DFT results

According to optB88-vdW, LiScRhSb (F-43m) has a unit cell volume of 270.7 Å³ and a number of formula units Z of 4.

At the r2SCAN meta-GGA level, SnGe2N4 (P21/m) shows a unit cell volume of 192.5 Å³ and a number of formula units Z of 2.

According to r2SCAN meta-GGA, monoclinic AlGa2InO6 (C2/c) has a unit cell volume of 441.2 Å³, a number of formula units Z of 4 and a volume per atom of 11.03 Å³.

According to GFN1-xTB (tight binding), WPtMo2S8 (P-6m2) (remark: doubtful: it relaxed to a cell whose proportions differ from the given one's by over 8%) has a unit cell volume (Z = 1) of 205.9 Å³.